Na3PtO4 (P2/c); r²SCAN; magnetic moment 0.00 μ_B/atom
monoclinic RbMoBr6 (C2/c); r²SCAN+U+rVV10; magnetic moment 0.12 μ_B/atom
cubic Ti6CuGa (F4132); r²SCAN (remark: the magnetic order is undecided); magnetic moment 0.07 μ_B/atom
tetragonal Sc4WMn5 (P4/mmm); optPBE-vdW; magnetic moment 0.51 μ_B/atom
monoclinic La4Si2PO8Cl (P21/m); r²SCAN; magnetic moment 0.00 μ_B/atom
monoclinic CrTe5 (P2/m); r²SCAN+rVV10; magnetic moment 0.00 μ_B/atom
monoclinic Ca6RhPd (C2/m); r²SCAN+rVV10; magnetic moment 0.02 μ_B/atom
Li3MnV(P2O7)2 (P1); r²SCAN+U; magnetic moment 0.30 μ_B/atom
tetragonal TiCrNi14 (P4/mmm); r²SCAN; magnetic moment 0.27 μ_B/atom
monoclinic Na2Li4Lu4O9 (C2/m); HSE06; magnetic moment 0.00 μ_B/atom
monoclinic C8H2Cu2N12O (C2/c); r²SCAN+rVV10; magnetic moment 0.08 μ_B/atom
hexagonal UCuSn (P63/mmc), +3% biaxial strain parallel to (0001); r²SCAN; magnetic moment 1.03 μ_B/atom